Computed values

compound & system & method & remark & result \\
\hline
MoSi₂(001)/Si(110) interface with As substituted for Si & impurity sheet density 1.59×10¹⁴ cm⁻² & r2SCAN meta-GGA & a nearly equal site gives another shift; the contact is strongly strained; an idealized interface; this method failed its lab check & energy with respect to the main interfacial site when replacing Si in the silicon interior 0.70 eV; substitutional impurity energy in the fifth atomic plane of silicon, referenced to the principal interfacial site 0.53 eV; solute energy relative to the main interface site (Si site, second atomic layer on the Si side) 0.00 eV; total energy with the impurity replacing Si in the first atomic layer of Si minus that with it at the main interface site 0.04 eV; energy change on moving the impurity from the main interface site to the Si site in the first atomic layer of MoSi₂ 0.21 eV; energy for Si-site substitution in the MoSi₂ interior with respect to the main interfacial site 0.97 eV \\
H as an interstitial at the interface of In0.5Al0.5As on In0.5Ga0.5As(001) & 1.44×10¹⁴ per cm² & r2SCAN meta-GGA & - & interstitial energy in the In₀.₅Ga₀.₅As interior with respect to the main interface site -0.03 eV; E(interstitial at interface) − E(main interface site) 0.00 eV; interstitial energy in the In₀.₅Al₀.₅As interior with respect to the main interface site 0.23 eV \\
P in place of As at the interface of Al0.5Ga0.5As on GaAs(001) & 1.56×10¹⁴ per cm² & r2SCAN meta-GGA & - & energy for As-site substitution in the GaAs interior with respect to the main interfacial site 0.06 eV; E(As site, 7th GaAs atomic layer) − E(main interface site) 0.06 eV; E(As site, GaAs atomic layer 3) − E(main interface site) 0.06 eV; energy change on moving the impurity from the main interface site to the As site in the first atomic layer of GaAs 0.03 eV; energy for As-site substitution in the second Al₀.₅Ga₀.₅As atomic layer with respect to the main interfacial site 0.00 eV; energy for As-site substitution in the Al₀.₅Ga₀.₅As interior with respect to the main interfacial site 0.00 eV \\
substitutional Zn on Ge or Si sites at the Si₀.₇₅Ge₀.₂₅/Si(001) interface & impurity sheet density 1.69×10¹⁴ cm⁻² & r2SCAN meta-GGA & the alloy is an ordered stand-in & energy for Si-site substitution in the second Si₀.₇₅Ge₀.₂₅ atomic layer with respect to the main interfacial site 0.00 eV; energy for Si-site substitution in the Si₀.₇₅Ge₀.₂₅ interior with respect to the main interfacial site -0.04 eV \\
NiGe(010)/Ge(001) interface with Sn substituted for Ge & impurity sheet density 1.55×10¹⁴ cm⁻² & HSE06 hybrid DFT & an idealized interface; the same calculation in r2SCAN failed its lab check & energy with respect to the main interfacial site when replacing Ge in the germanium interior 0.36 eV; solute energy relative to the main interface site (Ge site, third atomic layer on the Ge side) 0.28 eV; total energy with the impurity replacing Ge in the first atomic layer of Ge minus that with it at the main interface site 0.00 eV; energy for Ge-site substitution in the NiGe interior with respect to the main interfacial site 0.36 eV \\
C in place of Si at the interface of NiSi(101) on Si(111) & 1.95×10¹⁴ per cm² & r2SCAN meta-GGA & another sort of site lies lower; a lone dopant may differ; an idealized interface; this method failed its lab check & energy with respect to the main interfacial site when replacing Si in the silicon interior 0.62 eV; relative energy ΔE (Si site, Si atomic layer 6, main interface site = 0) 0.55 eV; solute energy relative to the main interface site (Si site, third atomic layer on the Si side) 0.35 eV; total energy with the impurity replacing Si in the first atomic layer of Si minus that with it at the main interface site 0.14 eV; energy change on moving the impurity from the main interface site to the Si site in the first atomic layer of NiSi 0.00 eV; E(interstitial at interface) − E(main interface site) -0.20 eV \\